| compound | symmetry | system | method | remark | result | experimental value |
|---|---|---|---|---|---|---|
| Rb₂SnH₄ | P2₁/m | - | DFT-r2SCAN | - | mean atomic volume 23 Å³ per atom | - |
| Ca₂LaRu | Pnma | - | DFT-r2SCAN | - | saturation magnetization 0.031 T; spin polarization at EF 18 % | - |
| SNF | P-421c | at 1 GPa | r2SCANh | - | strong optical absorption onset E_onset at 10 μm⁻¹ 5.346 eV; R(589 nm) 9.812 %; real refractive index (589 nm) 1.912; extinction coefficient k at 589 nm 0.000; real refractive index (193 nm) 2.062; extinction coefficient k at 193 nm 1.028 | - |
| Sn₃S₄ | C2/m | - | r2SCAN+rVV10 and r2SCAN | - | Frohlich constant for electrons 0.629; e⁻ polaron binding energy 16 meV; polaron mass for electrons 0.23 m₀; Frohlich coupling strength for holes 0.741; E_bind of the hole polaron 19 meV; hole polaron effective mass 0.34 m₀ | - |
| NbSnS2Se2 | P-3m1 | - | optB88-vdW | doubtful: it includes the strain energy of another functional's geometry | formation energy from the elements -0.6 eV atom⁻¹ | - |
| ullmannite-type BiIrSe | - | - | DFT-r2SCAN | - | averaged Bi self-IFC 202 N/m; averaged Ir self-IFC 228 N/m; averaged Se self-IFC 169 N/m | - |
| Ba2CuF6 | Cmce | - | DFT-r2SCAN | - | average electron effective mass 13.00 m₀ | - |
| Sr₃Pt₄Ga₄ | Immm | - | DFT-r2SCAN | - | NN Pt–Ga separation 2.48 Å; NN Sr–Pt separation 3.26 Å | - |
| VFe2Rh3 | Cmmm | - | DFT-r2SCAN | - | formation energy from the elements -0.3 eV atom⁻¹ | - |
| LiSn(CO₃)(PO₄) | P2₁/m | - | DFT-r2SCAN | - | formation energy from the elements -2.0 eV atom⁻¹ | - |
| Mg₃Rh₄Sn₄ | Immm | - | DFT-r2SCAN | - | ε2^inter(0.5 eV) 87; ε2^inter(0.75 eV) 51; ε2^inter(1 eV) 30; ε2^inter(1.25 eV) 26; ε2^inter(1.5 eV) 22; ε2^inter(2 eV) 17 | - |
| (100) ZnAl₄O₇ surface | C2/c | half a plane of ZnO termination above AlO₂ | DFT-r2SCAN | - | outward shift δz of outer O atoms with respect to mid-slab -0.39 Å; outward shift δz of outer Zn atoms with respect to mid-slab -0.80 Å | - |
| Dy₂ReB₆ | Pbam | - | DFT-r2SCAN | - | ε2^inter(3 eV) 14; ε2^inter(5 eV) 10 | - |
| CuTaO₃F | P-1 | - | r2SCAN+U | - | density ρ 7.48 g/cc; E_hull (compound itself excluded from the hull) 55 meV per atom | - |
| Sr₂Te₂S₅ | P-1 | - | DFT-HSE06 | - | theoretical energy band gap 1.1 eV | - |
| C₁₂H₁₈BrNO₃ | P2₁ | - | r2SCAN+rVV10 | - | nitrogen electric field gradient (Vzz) -7.89 ×10²¹ V/m²; N quadrupolar asymmetry parameter ηQ 0.08; absolute value of eQV_zz/h at the nitrogen nucleus 3.90 MHz; position of the highest-frequency peak in the nitrogen NQR spectrum 3.00 MHz; bromine electric field gradient (Vzz) 66.9 ×10²¹ V/m²; Br quadrupolar asymmetry parameter ηQ 0.02 | - |
| (021) CrB-type HfNi surface | - | half a plane of Ni termination above Ni | DFT-r2SCAN | - | vacuum work function 4.3 eV | - |
| crystalline TaWN₂/a-ZrO₂ stack, with 2 interfacial O atoms per nm² | - | - | r2SCAN with HSE06 band edges | a learned potential made the glass; doubtful | p-type SBH 3.331 eV | - |
| Tl₃Sc₂SbS₆ | C2/m | - | DFT-r2SCAN | - | ratio of bulk modulus to shear modulus 1.79; longitudinal sound velocity vL 3.99 km/s; S-wave velocity VS 2.26 km/s; average sound velocity 2.51 km/s; Debye temperature 259 K; minimum lattice thermal conductivity 0.57 W/m·K | - |
| CaNi₂O₄ | P2/c | - | r2SCAN+U | - | Weiss temperature θW 10 K | - |
| ScTi₃N₄ | R-3m | double counting: following, bands: r2scan, kelvin: 600 | r2SCAN+DMFT at 600 K | - | relative DMFT spectral weight of the magnetic ions at the poorer gap edge (taken as 0 for no gap or a gap set by a wide band) 0.00 % | - |
| As₂Te₂Se | R-3m | fluorine interstitial | a hydrogen-like model (on r2SCAN+rVV10's band mass) | a hydrogen-like estimate | acceptor ionization energy ΔEA from the valence band edge 0.00 eV; min(ET − EV, EC − ET) for the deepest defect level 0.00 eV | - |
| SrCaSb | I4/mmm | 300 K | r2SCAN+rVV10 | - | κL along a 5.0 W/m·K; κph ∥ b 5.0 W/m·K; lattice thermal conductivity along the c axis 3.0 W/m·K | - |
| Ni2B | I4/mcm | +2% biaxial strain in the (001) plane | DFT-r2SCAN | without LO-TO splitting | highest phonon wavenumber at q = 0 (without LO–TO splitting) 461 cm-1 | - |
| Tl₄Ra₃O₉ | R32 | - | DFT-r2SCAN | - | mean atomic volume 17 Å³ per atom | - |
| D022 TaNi₃ | I4/mmm | 600 K | DFT-r2SCAN | - | percentage ratio of third-order to harmonic forces under classical thermal sampling 18; 100 × τ_4ph⁻¹/τ_total⁻¹ for heat-carrying modes 11; coherence contribution to lattice thermal conductivity in percent 2 | - |
| CuZn₂V₂O₈ | P-1 | - | r2SCAN+U+rVV10 | - | theoretical Eg (direct) 2.15 eV | - |
| Ba4CuAuBi2 | P4/mmm | - | HSE12s | - | average electron effective mass 0.15 m₀ | - |
| rock-salt barium telluride | Fm-3m | - | r2SCAN+rVV10 | - | distance to the convex hull 0.0 meV per atom; E_coh per atom 4.48 eV atom⁻¹; density ρ 5.10 g/cc; formation enthalpy with spin-orbit coupling -2.107 eV atom⁻¹ | cohesive energy 707 kJ/mol (heats of formation), density 5.13 g/cm³ (298 K), formation enthalpy -266 kJ/mol (NaCl type (B1), 298 K) |
| LaAg4Ga2 | Cmmm | - | DFT-r2SCAN | - | C44 41.8 GPa; C55 23.3 GPa; C66 42.6 GPa | - |
| Tl₄CdI₆ | P4/mnc | - | r2SCAN+rVV10 | - | averaged Tl self-IFC 21 N/m; averaged Cd self-IFC 53 N/m; averaged I self-IFC 39 N/m | - |
| Na₂LiScBr₆ | R3 | - | r2SCAN+rVV10 shifted to the HSE06 gap | - | ordinary-ray index of refraction at a wavelength of 589 nm 1.87; n (E ∥ c, λ = 589 nm) 1.88 | - |